DFT results

crystal, space group, method, remark, elongation of the equilibrium crystal shape, flatness of the equilibrium crystal shape, relative area of the most exposed facet family in the Wulff construction [%], ⟨γ⟩_Wulff [J m-2], formation energy of a 5 nm nanoparticle [eV atom⁻¹], sphericity of the Wulff shape
BiCu3Se4, #121, r2SCAN+rVV10, -, 1, 1.052, 59, 0.43, -0.135, 0.93
SnNbS2, #194, r2SCAN, with most of the surface rearranged, 1, 1.84, 57, 0.67, -0.864, 0.87
AgTe5, #63, r2SCAN+rVV10, -, 1.05, 1.26, 21, 0.343, 0.082, 0.94